Pd8AgTe2 in Cm was studied in DFT (r2SCAN), where its states at the Fermi level per eV per atom of its element (Pd 4d) equals 0.41, its states at the Fermi level per eV per atom of its element (Ag 4d) equals 0.075, its states at the Fermi level per eV per atom of its element (Te 5s) equals 0.087 and its states at the Fermi level per eV per atom of its element (Te 5p) equals 0.54.

CaLaCuSi3 in Fmmm was studied in DFT (r2SCAN), where its states at the Fermi level per eV per atom of its element (Ca 3d) equals 0.34, its states at the Fermi level per eV per atom of its element (La 5d) equals 1.13, its states at the Fermi level per eV per atom of its element (La 4f) equals 0.056, its states at the Fermi level per eV per atom of its element (Cu 3d) equals 0.11 and its states at the Fermi level per eV per atom of its element (Si 3p) equals 0.22.

Within DFT (r2SCAN), Ni$_{2}$RhZn$_{4}$ in I4/mmm, tetragonal is found to have a states at the Fermi level per eV per atom of its element (Ni 3d) of 0.51, a states at the Fermi level per eV per atom of its element (Rh 4d) of 0.26 and a states at the Fermi level per eV per atom of its element (Zn 3d) of 0.010.

Rh$_{6}$Zn$_{5}$Si in Immm, orthorhombic was studied in DFT (r2SCAN), where its states at the Fermi level per eV per atom of its element (Rh 4d) equals 0.50, its states at the Fermi level per eV per atom of its element (Zn 3d) equals 0.017 and its states at the Fermi level per eV per atom of its element (Si 3p) equals 0.17.

Fe$_{2}$Pt$_{9}$Au in P4/mmm, tetragonal was studied in DFT (r2SCAN), where its states at the Fermi level per eV per atom of its element (Fe 3d) equals 0.34, its states at the Fermi level per eV per atom of its element (Pt 5d) equals 0.73 and its states at the Fermi level per eV per atom of its element (Au 5d) equals 0.27.

NbRhGa in P63/mmc was studied in DFT (r2SCAN), where its states at the Fermi level per eV per atom of its element (Nb 4d) equals 0.80, its states at the Fermi level per eV per atom of its element (Rh 4d) equals 0.35, its states at the Fermi level per eV per atom of its element (Ga 4s) equals 0.006 and its states at the Fermi level per eV per atom of its element (Ga 4p) equals 0.12.

Sr$_{2}$Pd$_{4}$AlSn$_{3}$ in P$\bar{4}$m2, tetragonal was studied in DFT (r2SCAN), where its states at the Fermi level per eV per atom of its element (Sr 4d) equals 0.54, its states at the Fermi level per eV per atom of its element (Pd 4d) equals 0.27, its states at the Fermi level per eV per atom of its element (Al 3p) equals 0.63, its states at the Fermi level per eV per atom of its element (Sn 5s) equals 0.052 and its states at the Fermi level per eV per atom of its element (Sn 5p) equals 0.63.

Within DFT (r2SCAN), Cs$_{2}$AgCaF$_{6}$ in P4/mmm, tetragonal is found to have a states at the Fermi level per eV per atom of its element (Ag 4d) of 0.63, a states at the Fermi level per eV per atom of its element (Ca 3d) of 0.004 and a states at the Fermi level per eV per atom of its element (F 2p) of 0.074.

Within DFT (r2SCAN), LaNi$_{2}$Au$_{3}$ in Imm2, orthorhombic is found to have a states at the Fermi level per eV per atom of its element (La 5d) of 0.14, a states at the Fermi level per eV per atom of its element (La 4f) of 0.036, a states at the Fermi level per eV per atom of its element (Ni 3d) of 0.39 and a states at the Fermi level per eV per atom of its element (Au 5d) of 0.041.

Within DFT (r2SCAN), Y$_{4}$RuIr$_{3}$ in P4/mmm, tetragonal is found to have a states at the Fermi level per eV per atom of its element (Y 4d) of 0.19, a states at the Fermi level per eV per atom of its element (Ru 4d) of 0.42 and a states at the Fermi level per eV per atom of its element (Ir 5d) of 0.37.

MgPd in P4/mmm was studied in DFT (r2SCAN), where its states at the Fermi level per eV per atom of its element (Pd 4d) equals 0.16.

BaAg$_{2}$Bi$_{2}$ in P2$_{1}$/m, monoclinic was studied in r2SCAN+rVV10, where its states at the Fermi level per eV per atom of its element (Ba 5d) equals 0.29, its states at the Fermi level per eV per atom of its element (Ag 4d) equals 0.090, its states at the Fermi level per eV per atom of its element (Bi 6s) equals 0.023 and its states at the Fermi level per eV per atom of its element (Bi 6p) equals 0.63.

Pd$_{8}$Sn$_{2}$As in P4/mmm, tetragonal was studied in DFT (r2SCAN), where its states at the Fermi level per eV per atom of its element (Pd 4d) equals 0.31, its states at the Fermi level per eV per atom of its element (Sn 5s) equals 0.035, its states at the Fermi level per eV per atom of its element (Sn 5p) equals 0.45, its states at the Fermi level per eV per atom of its element (As 4s) equals 0.14 and its states at the Fermi level per eV per atom of its element (As 4p) equals 0.44.

Within DFT (r2SCAN), Ba2Mg3GaSn4 in P-4m2 is found to have a states at the Fermi level per eV per atom of its element (Ba 5d) of 0.14, a states at the Fermi level per eV per atom of its element (Ga 4s) of 0.20, a states at the Fermi level per eV per atom of its element (Ga 4p) of 0.16, a states at the Fermi level per eV per atom of its element (Sn 5s) of 0.055 and a states at the Fermi level per eV per atom of its element (Sn 5p) of 0.34.

La8Sn5Bi in I-4 was studied in DFT (r2SCAN), where its states at the Fermi level per eV per atom of its element (La 5d) equals 1.30, its states at the Fermi level per eV per atom of its element (La 4f) equals 0.080, its states at the Fermi level per eV per atom of its element (Sn 5s) equals 0.010, its states at the Fermi level per eV per atom of its element (Sn 5p) equals 0.10, its states at the Fermi level per eV per atom of its element (Bi 6s) equals 0.009 and its states at the Fermi level per eV per atom of its element (Bi 6p) equals 0.070.

Within r2SCAN+rVV10, Ca$_{2}$IrZn in R3m, rhombohedral is found to have a states at the Fermi level per eV per atom of its element (Ca 3d) of 0.43, a states at the Fermi level per eV per atom of its element (Ir 5d) of 0.52 and a states at the Fermi level per eV per atom of its element (Zn 3d) of 0.023.

Within DFT (r2SCAN), CaFe$_{2}$Al in Pmma, orthorhombic is found to have a states at the Fermi level per eV per atom of its element (Ca 3d) of 0.29, a states at the Fermi level per eV per atom of its element (Fe 3d) of 0.66 and a states at the Fermi level per eV per atom of its element (Al 3p) of 0.40.

IrPt$_{7}$ in Fm$\bar{3}$m, cubic was studied in DFT (r2SCAN), where its states at the Fermi level per eV per atom of its element (Ir 5d) equals 1.93 and its states at the Fermi level per eV per atom of its element (Pt 5d) equals 1.71.

ZrTaOs in Imma, orthorhombic was studied in DFT (r2SCAN), where its states at the Fermi level per eV per atom of its element (Zr 4d) equals 0.55, its states at the Fermi level per eV per atom of its element (Ta 5d) equals 0.50 and its states at the Fermi level per eV per atom of its element (Os 5d) equals 0.94.

Within DFT (r2SCAN), Mg$_{2}$CuIn in P6$_{3}$/mmc, hexagonal is found to have a states at the Fermi level per eV per atom of its element (Cu 3d) of 0.067, a states at the Fermi level per eV per atom of its element (In 5s) of 0.036 and a states at the Fermi level per eV per atom of its element (In 5p) of 0.46.

PtAgAu in C2/m was studied in DFT (r2SCAN), where its states at the Fermi level per eV per atom of its element (Pt 5d) equals 0.66, its states at the Fermi level per eV per atom of its element (Ag 4d) equals 0.048 and its states at the Fermi level per eV per atom of its element (Au 5d) equals 0.13.

Within DFT (r2SCAN), Ba$_{8}$Pt$_{3}$Si$_{43}$ in R32, rhombohedral is found to have a states at the Fermi level per eV per atom of its element (Ba 5d) of 0.34, a states at the Fermi level per eV per atom of its element (Pt 5d) of 0.082 and a states at the Fermi level per eV per atom of its element (Si 3p) of 0.16.

Within DFT (r2SCAN), Ru$_{5}$GaAl$_{4}$ in P4/mmm, tetragonal is found to have a states at the Fermi level per eV per atom of its element (Ru 4d) of 1.35, a states at the Fermi level per eV per atom of its element (Ga 4s) of 0.010, a states at the Fermi level per eV per atom of its element (Ga 4p) of 0.13 and a states at the Fermi level per eV per atom of its element (Al 3p) of 0.15.

CrNi$_{2}$Ir in P4/mmm, tetragonal was studied in DFT (r2SCAN), where its states at the Fermi level per eV per atom of its element (Cr 3d) equals 0.95, its states at the Fermi level per eV per atom of its element (Ni 3d) equals 0.98 and its states at the Fermi level per eV per atom of its element (Ir 5d) equals 0.87.

CoVSe$_{4}$ in Cm, monoclinic was studied in r2SCAN+rVV10, where its states at the Fermi level per eV per atom of its element (Co 3d) equals 0.063, its states at the Fermi level per eV per atom of its element (V 3d) equals 0.40 and its states at the Fermi level per eV per atom of its element (Se 4p) equals 0.089.

Within DFT (r2SCAN), Ca$_{2}$Zn$_{3}$Al in Cm, monoclinic is found to have a states at the Fermi level per eV per atom of its element (Ca 3d) of 0.47, a states at the Fermi level per eV per atom of its element (Zn 3d) of 0.006 and a states at the Fermi level per eV per atom of its element (Al 3p) of 0.38.

Within DFT (r2SCAN), Ru$_{2}$WAl in P4/mmm, tetragonal is found to have a states at the Fermi level per eV per atom of its element (Ru 4d) of 0.47, a states at the Fermi level per eV per atom of its element (W 5d) of 0.96 and a states at the Fermi level per eV per atom of its element (Al 3p) of 0.056.

Within DFT (r2SCAN), La$_{2}$AgZn in Fm$\bar{3}$m, cubic is found to have a states at the Fermi level per eV per atom of its element (La 5d) of 1.62, a states at the Fermi level per eV per atom of its element (La 4f) of 0.12, a states at the Fermi level per eV per atom of its element (Ag 4d) of 0.15 and a states at the Fermi level per eV per atom of its element (Zn 3d) of 0.019.

Within DFT (r2SCAN), Mo3ReBe8 in P3m1 is found to have a states at the Fermi level per eV per atom of its element (Mo 4d) of 0.50 and a states at the Fermi level per eV per atom of its element (Re 5d) of 0.43.

Within DFT (r2SCAN), AuSc$_{6}$S$_{4}$ in Cmcm, orthorhombic is found to have a states at the Fermi level per eV per atom of its element (Au 5d) of 0.10, a states at the Fermi level per eV per atom of its element (Sc 3d) of 0.85 and a states at the Fermi level per eV per atom of its element (S 3p) of 0.065.

SrCo$_{2}$Si in P6$_{3}$/mmc, hexagonal was studied in DFT (r2SCAN), where its states at the Fermi level per eV per atom of its element (Sr 4d) equals 0.074, its states at the Fermi level per eV per atom of its element (Co 3d) equals 0.28 and its states at the Fermi level per eV per atom of its element (Si 3p) equals 0.18.

Pd$_{3}$In$_{2}$As in Cmcm, orthorhombic was studied in DFT (r2SCAN), where its states at the Fermi level per eV per atom of its element (Pd 4d) equals 0.36, its states at the Fermi level per eV per atom of its element (In 5s) equals 0.078, its states at the Fermi level per eV per atom of its element (In 5p) equals 0.44, its states at the Fermi level per eV per atom of its element (As 4s) equals 0.043 and its states at the Fermi level per eV per atom of its element (As 4p) equals 0.56.